WMo3N2 (Imm2) | PBEsol | volume of the conventional unit cell 142.9 Å³ | number of atoms in the cell 12 | volume per atom 11.91 Å³
Cu2InGaO4 (Pmma) | PET-OMat-S (machine-learned potential) | volume of the conventional unit cell (16 atoms) 204.8 Å³ | volume per atom 12.80 Å³
Ga4Al2PSb5 (P3m1) | SevenNet-0 (machine-learned potential) | volume of the conventional unit cell (12 atoms) 342.8 Å³ | volume per atom 28.57 Å³
Y7Ir2Te2 (Imm2) | r2SCAN | volume of the conventional unit cell 594.7 Å³ | number of atoms in the cell 22 | volume per atom 27.03 Å³
TaSe2 (P-6m2) | r²SCAN+rVV10 | volume of the conventional unit cell (12 atoms) 267.5 Å³
La2PdAs2 (P63/mmc) | PET-OMAD-S (machine-learned potential) | volume of the conventional unit cell 245.0 Å³ | number of formula units Z 2
MgCdZn4O6 (P3m1) | PBE | volume of the conventional unit cell 156.6 Å³ | number of atoms in the cell 12 | volume per atom 13.05 Å³
B2 ScAl | PBEsol | volume of the conventional unit cell 37.42 Å³ | number of atoms in the cell 2
SrCaS4 (P4/nbm) | HSE06 | volume of the conventional unit cell 269.1 Å³ | number of atoms in the cell 12
SrNb2WSe6 (P-6) | r²SCAN+rVV10 | volume of the conventional unit cell 240.4 Å³ | number of formula units Z 1
ScAg3Hg4 (Im-3m) | r2SCAN | volume of the conventional unit cell 326.4 Å³ | number of atoms in the cell 16
Sc3Au9Zn2 (Immm) | r2SCAN | volume of the conventional unit cell (28 atoms) 513.5 Å³